First-principles data

scandium aluminate (ScAlO₃) in No. 148 was studied in PET-OMat-S (machine-learned potential), where its conventional cell volume (hexagonal axes, Z = 6) equals 309.0 Å³.
GdPSe in No. 62 was studied in r²SCAN, where its conventional cell volume (Z = 4) equals 262.4 Å³.